* tetragonal Be2 Ge2 Li1 (space group P4/nmm, No. 129): r²SCAN cell volume (10 atoms) 143.6 Å³
* orthorhombic Ag1 Cs1 Se2 Zn1 (space group Cmme, No. 67): r²SCAN cell volume 588.9 Å³, number of formula units Z 4